| compound | space group | case | functional | remark | result |
|---|---|---|---|---|---|
| BeCd4Se5 | I-4 | Li_Cd | HSE06 hybrid DFT | further charges may be stable | transition level (−1/+1) above Ev 0.19 eV; transition level (−1/+1) below Ec 1.78 eV |
| La2O4SeSi | Pbcm | P_Si | HSE06 hybrid DFT | - | transition level (−1/+1) above Ev 2.54 eV; transition level (−1/+1) below Ec 1.21 eV |
| TeZn | - | Al_Zn-H_i associate | HSE06 hybrid DFT | - | transition level (0/+2) above Ev 0.44 eV; transition level (0/+2) below Ec 1.80 eV |
| h-BN | P6_3/mmc | C_B-N_B associate | HSE06 hybrid DFT | - | double donor level (+1/+2) above Ev 0.62 eV; double donor level (+1/+2) below Ec 4.93 eV; donor level (0/+1) above Ev 2.81 eV; donor ionization energy (0/+1) 2.74 eV; acceptor ionization energy (−1/0) 4.50 eV; acceptor level (−1/0) below Ec 1.05 eV |
| brannerite-type O6V2Zn | - | Li_Zn | DD-RSH-CAM | - | transition level (−1/+3) above Ev 2.14 eV; transition level (−1/+3) below Ec 3.07 eV |
| Cu2S3SiTeZn | Cm | V_Zn | r2SCAN with HSE06 band edges | - | acceptor ionization energy (−1/0) 0.12 eV; acceptor level (−1/0) below Ec 1.73 eV; double acceptor level (−2/−1) above Ev 0.53 eV; double acceptor level (−2/−1) below Ec 1.31 eV |
| Ga2Ge2O8Sr | P2_1/c | Mg_Ga, 4e (0.43, 0.08, 0.73) | r2SCAN with HSE06 band edges | - | acceptor ionization energy (−1/0) 2.02 eV; acceptor level (−1/0) below Ec 3.13 eV |
| AlGePSr2 | P2_1/m | V_P | r2SCAN+rVV10 with HSE06 band edges | further charges may be stable | donor level (0/+1) above Ev 0.67 eV; donor ionization energy (0/+1) 0.02 eV |
| a-Zr16.67Si16.67O66.67 | - | H_O, ⟨…⟩ over sites | HSE06 hybrid DFT | this method failed its lab check; a learned potential made the glass | acceptor ionization energy (−1/0) 4.54 eV; acceptor level (−1/0) below Ec 1.03 eV |
| α-quartz SiO2 | P3221 | F on O's site next to Zr on Si's site | r2SCAN meta-GGA | - | transition level (−1/+1) above Ev 4.39 eV |
| olivine-type Mg2Se4Si | - | Si_i | r2SCAN with HSE06 band edges | further charges may be stable | transition level (+2/+4) above Ev 0.54 eV; transition level (+2/+4) below Ec 2.52 eV; transition level (0/+2) above Ev 1.34 eV; transition level (0/+2) below Ec 1.72 eV; transition level (−2/0) above Ev 2.29 eV; transition level (−2/0) below Ec 0.77 eV |
| GaF3 | R-3c | Ce on Ga's site | r2SCAN with HSE06 band edges | - | donor level (0/+1) above Ev 4.84 eV; donor ionization energy (0/+1) 2.91 eV |